Computed values

Crystal, Theory, Remark, Calculated band-gap energy of the gate insulator [eV]
film of Ta2Zr2O9 on GaN, dielectric-dependent PBE0, a learned potential made the glass, 5.555
amorphous Ti0.9Y0.1O1.95 on 4H-SiC, dielectric-dependent PBE0, a learned potential made the glass, 4.659
film of In0.8Si0.2O1.6 on Si, dielectric-dependent PBE0, a learned potential made the glass; this method failed its lab check, 3.498
amorphous Ga2Ge2O7 on 4H-SiC, dielectric-dependent PBE0, a learned potential made the glass, 5.702
film of Nb0.5Sc0.5O1.22N0.52 on GaN, dielectric-dependent PBE0, a learned potential made the glass, 3.661
amorphous Si0.8La0.2O1.16N0.5 on Si, dielectric-dependent PBE0, a learned potential made the glass; this method failed its lab check, 6.077
film of Be0.8Ti0.2O1.03N0.11 on GaN, dielectric-dependent PBE0, a learned potential made the glass, 5.594
film of Sc0.6Ca0.4O1.3 on GaN, dielectric-dependent PBE0, a learned potential made the glass, 5.654